formula & symmetry & system & method & remark & formation energy from the elements [eV per atom] \\
\hline
Ag$_{4}$ZnGa$_{5}$ & C2/m, no. 12 & - & r2SCAN & - & 0.1 \\
Cu$_{6}$Sn & R-3m, no. 166 & - & r2SCAN & - & 0.1 \\
Ag$_{2}$In$_{3}$ & P-3m1, no. 164 & - & r2SCAN & - & 0.0 \\
Ni$_{6}$CoPt & P-6m2, no. 187 & - & WC & doubtful: it includes the strain energy of another functional's geometry & 0.0 \\
RbNaHgF$_{6}$ & P312, no. 149 & - & HSE06 & doubtful: it includes the strain energy of another functional's geometry & -1.7 \\
SrBiGaS$_{4}$ & P2$_{1}$/m, no. 11 & - & r2SCAN+rVV10 & - & -1.1 \\
La$_{0.5}$Ca$_{0.5}$Mg$_{2}$Ni$_{9}$ & R-3m, no. 166 & random alloy & r2SCAN & - & -0.2 \\
ZnCd$_{3}$SSe$_{2}$Te & P1, no. 1 & - & PET-OMat-S (machine-learned potential) & - & -0.6 \\